r2SCAN meta-GGA run on GaSc3Te2 [C2/m] finished: mean atoms-in-molecules (AIM) basin volume for Sc = 12.5 Å^3, mean atoms-in-molecules (AIM) basin volume for Ga = 32.7 Å^3, mean atoms-in-molecules (AIM) basin volume for Te = 37.8 Å^3
r2SCAN meta-GGA run on Ca5MgPd6 [Immm] finished: reflectance (λ = 450 nm) = 51 %, reflectance (λ = 550 nm) = 62 %, reflectance (λ = 633 nm) = 74 %, reflectance (λ = 650 nm) = 74 %
r2SCAN+rVV10 run on amorphous Ge21Si6Sb28Te45 (remark: a learned potential made the glass; its conductivities tend to be high) finished: amorphous limit of thermal conductivity (Cahill–Pohl) at room temperature = 0.28 W/(m·K), κ_min (Cahill-Pohl, high-T limit) = 0.28 W/(m·K), P-wave velocity VP = 2.46 km/s, shear wave velocity = 1.33 km/s
r2SCAN+D3(BJ)-ATM run on Hf3Ge3N8 [R-3m] finished: low-frequency dielectric constant = 23.6
HSE06 hybrid DFT run on 6H hexagonal perovskite Ba3Cr2MoO9(11-20) surface, terminated by 2 O, with O beneath, from the bulk band edges finished: valence band maximum below the vacuum level = 6.08 eV
r2SCAN meta-GGA run on GaLa2Si [Amm2] finished: ratio of absorption cross-section to particle volume for a small sphere suspended in water at wavelengths of 400 to 700 nm = 13 μm²/μm³, ratio of absorption cross-section to particle volume for a small sphere suspended in water at wavelengths of 700 to 1350 nm = 4.8 μm²/μm³
r2SCAN+rVV10 run on MoSe6TaTi [P3m1] finished: mean density of states in a window of roughly ±0.2 eV centred on EF = 0.446 states/eV per atom, Hill shear modulus = 29.50 GPa, E_Hill = 71.85 GPa, C11 = 138.2 GPa, C12 = 25.45 GPa, C13 = 16.80 GPa
r2SCAN+rVV10 run on Ga2Sb2Y5 [Cmce] finished: mean atomic volume = 26.5 Å³/atom